Simulation summary

rhombohedral Mn<sub>2</sub>MgF<sub>6</sub> (R-3)
functional: r2SCAN+U
rms displacement along one axis at 0 K (Mg): 0.054 Å
rms displacement along one axis at 0 K (Mn): 0.048 Å
rms displacement along one axis at 0 K (F): 0.067 Å

hexagonal Cr<sub>2</sub>Cs<sub>3</sub>Cl<sub>9</sub> (P6<sub>3</sub>/mmc)
functional: r2SCAN+U+rVV10
rms displacement along one axis at 0 K (Cs): 0.049 Å
rms displacement along one axis at 0 K (Cr): 0.047 Å
rms displacement along one axis at 0 K (Cl): 0.061 Å

orthorhombic AlCu<sub>2</sub>YSr<sub>2</sub>O<sub>7</sub> (Ima2)
functional: DFT (r2SCAN)
rms displacement along one axis at 0 K (Sr): 0.041 Å
rms displacement along one axis at 0 K (Y): 0.036 Å
rms displacement along one axis at 0 K (Cu): 0.039 Å
rms displacement along one axis at 0 K (Al): 0.044 Å
rms displacement along one axis at 0 K (O): 0.059 Å

tetragonal PaAcS<sub>4</sub> (P4/mmm)
functional: r2SCAN+rVV10
rms displacement along one axis at 0 K (Ac): 0.032 Å
rms displacement along one axis at 0 K (Pa): 0.030 Å
rms displacement along one axis at 0 K (S): 0.052 Å

C15 Pt<sub>2</sub>Eu
functional: DFT (r2SCAN)
rms displacement along one axis at 0 K (Eu): 0.036 Å
rms displacement along one axis at 0 K (Pt): 0.031 Å

rhombohedral TiMn<sub>3</sub>Se<sub>6</sub> (R3)
functional: DFT (r2SCAN)
rms displacement along one axis at 0 K (Mn): 0.048 Å
rms displacement along one axis at 0 K (Ti): 0.052 Å
rms displacement along one axis at 0 K (Se): 0.045 Å

palladinite (PdO)
functional: DFT (r2SCAN)
rms displacement along one axis at 0 K (Pd): 0.033 Å
rms displacement along one axis at 0 K (O): 0.050 Å

triclinic WCuO<sub>4</sub> (P-1)
functional: DFT (r2SCAN)
rms displacement along one axis at 0 K (Cu): 0.041 Å
rms displacement along one axis at 0 K (W): 0.029 Å
rms displacement along one axis at 0 K (O): 0.057 Å